## KFe2Se3 in Cmcm
r2SCAN results
hole eff. mass (c direction): 0.90 m_e
hole eff. mass (a direction): 1.6 m_e
b-axis hole effective mass: 2.5 m_e

## CaMgPBr in R-3m
r2SCAN+rVV10 results
hole effective mass in the ab plane: 0.95 m_e

## CaUO3 in Pmma
r2SCAN+U results
b-axis hole effective mass: 14 m_e
hole eff. mass (a direction): 22 m_e
hole eff. mass (c direction): 39 m_e

## Rb2LiRuCl6 in P-3m1
r2SCAN+rVV10 results
hole effective mass in the ab plane: 6.7 m_e
hole eff. mass (c direction): 5.4 m_e

## C9H10BrIO in P-1
r2SCAN+rVV10 results
effective hole mass along a direction 20 degrees from the crystallographic b axis: 2.7 m_e
hole eff. mass (9° from a): 6.0 m_e
hole eff. mass (6° from ab-plane normal): 31 m_e

## K2CaUSe4 in P2/m
r2SCAN+rVV10 results
b-axis hole effective mass: 0.59 m_e
hole mass 6° off the bc-plane normal: 18 m_e
hole effective mass m_h* at 6° from [001]: 38 m_e

## Na3UPu2S6 in C2/m
r2SCAN results
b-axis hole effective mass: 2.3 m_e
hole eff. mass (a direction): 2.5 m_e
hole effective mass perpendicular to the ab plane: 34 m_e

## C14H6BiClN2O4 in P-1
r2SCAN+rVV10 results
effective hole mass along a direction 7 degrees from the crystallographic b axis: 1.9 m_e
effective mass of holes at an angle of 16° to [101]: 4.9 m_e

## C20H16Cl2N4O8Pt in P-1
r2SCAN+rVV10 results
effective hole mass along a direction 10 degrees from the crystallographic b axis: 1.8 m_e
hole eff. mass (4° from ab-plane normal): 2.7 m_e
hole mass 10° off the bc-plane normal: 12 m_e

## K2Ca2US6 in C2/m
r2SCAN+rVV10 results
b-axis hole effective mass: 2.0 m_e
hole mass 10° off the bc-plane normal: 2.3 m_e
hole effective mass m_h* at 10° from [001]: 5.6 m_e

## Sr6MnN5 in P63/mcm
r2SCAN results
hole effective mass in the ab plane: 47 m_e
hole eff. mass (c direction): 19 m_e

## strontium metasilicate in P212121
r2SCAN results
hole eff. mass (a direction): 5.1 m_e
b-axis hole effective mass: 5.9 m_e
hole eff. mass (c direction): 12 m_e

## Rb4GeSe4 in P42/nmc
r2SCAN+rVV10 results
hole effective mass in the ab plane: 5.3 m_e
hole eff. mass (c direction): 20 m_e

## La6Al2SiS14 in P3
r2SCAN results
hole effective mass in the ab plane: 2.6 m_e
hole eff. mass (c direction): 0.41 m_e

## C2H8Ag2ClN5O3S2 in P-1
r2SCAN+rVV10 results
hole mass 18° off the bc-plane normal: 2.0 m_e
effective hole mass along a direction 17 degrees from the crystallographic b axis: 2.7 m_e

## C11H6Li2N6O in Ima2
r2SCAN+rVV10 results
hole eff. mass (c direction): 17 m_e